cubic perovskite cesium strontium fluoride was studied in r2SCAN, where its calculated least direct gap equals 7.18 eV. Zr₃SnO₈ (space group P1) was studied in HSE06, where its calculated least direct gap equals 5.14 eV and its calculated band gap with spin-orbit coupling equals 5.12 eV. LiHgPu2O8 (space group Cmmm) was studied in HSE06, where its calculated least direct gap equals 0.74 eV. Within HSE06, Ba2Bi2Si4O13 (space group C2/c) is found to have a calculated least direct gap of 5.33 eV, a calculated band gap with spin-orbit coupling of 4.70 eV and a calculated least direct gap with spin-orbit coupling of 4.77 eV. IrP₃O₉ (space group Cc) was studied in HSE06, where its calculated least direct gap equals 4.35 eV, its calculated band gap with spin-orbit coupling equals 4.19 eV and its calculated least direct gap with spin-orbit coupling equals 4.21 eV. Within HSE06, CaMnO2 (space group P4/mmm) is found to have a calculated least direct gap of 3.95 eV. K2AgNbS4 (space group Fddd) was studied in HSE06, where its calculated least direct gap equals 3.06 eV. BaCuScSe₃ (space group P2₁/m) was studied in r²SCAN+rVV10, where its calculated least direct gap equals 0.61 eV.